Compound & Symmetry & Functional & Result \\
\hline
AgO3Se & P-1, #2 & rev-vdW-DF2 & unit-cell volume 161.5 Å³; number of formula units Z 2; volume per atom 16.15 Å³ \\
cubic Hf$_3$NbC$_4$ & Pm$\bar{3}$m & LAK & unit cell volume 98.97 Å³; number of formula units Z 1 \\
tetragonal CsAuI$_3$ perovskite & - & BLYP & unit cell volume (20 atoms) 1039 Å³ \\
triclinic Y$_4$Bi$_4$AuRhSn$_6$O$_{28}$ & P1 & r2SCANh & conventional cell volume 573.3 Å³; number of formula units Z 1; volume per atom 13.03 Å³ \\